Simulation summary

1. CaAg2 (space group Imma): MACE-MPA-0 (machine-learned potential) volume of the conventional unit cell 287.9 Å³, number of formula units Z 4, volume per atom 23.99 Å³
2. ordered In0.2Ga0.8As0.2P0.8 (space group I-4): GGA-PBEsol unit cell volume 431.0 Å³, number of atoms in the cell 20
3. CaPbF4 (space group R-3m): PET-MAD-S 1.6 (machine-learned potential) unit cell volume (hexagonal axes) 278.1 Å³, number of atoms in the cell 18
4. Ti3NbCN3 (space group Pmm2): SevenNet-l3i5 (machine-learned potential) volume of the conventional unit cell 80.94 Å³, number of formula units Z 1, volume per atom 10.12 Å³
5. Hf2CoZnGe2 (space group P3m1): r²SCAN unit cell volume 95.59 Å³, number of atoms in the cell 6, volume per atom 15.93 Å³
6. IrCuGa3 (space group C2/m): r²SCAN cell volume 308.4 Å³, number of atoms in the cell 20
7. InGa3SbAs3 (space group Pm): r²SCAN cell volume 205.4 Å³, number of formula units Z 1, volume per atom 25.67 Å³
8. GeS (space group F-43m): rVV10 cell volume (Z = 4) 228.3 Å³, volume per atom 28.53 Å³
9. Sr2Au3Sn (space group R-3m): HSE unit cell volume (hexagonal axes, Z = 3) 438.7 Å³
10. Lu3N2 (space group R-3m): GGA-PBEsol volume of the conventional unit cell (hexagonal axes, Z = 3) 242.2 Å³
11. Na3As-type Na3P: r²SCAN unit cell volume (8 atoms) 185.7 Å³
12. Sc2MgHf (space group P4/mmm): r²SCAN volume of the unit cell (Z = 1) 93.68 Å³